crystal	space group	method	result
CsKZnSiTe4	I222	ωB97X	unit cell volume (Z = 2) 578.7 Å³
cubic lanthanum aluminate	-	r²SCAN	unit cell volume (Z = 1) 54.32 Å³; volume per atom 10.86 Å³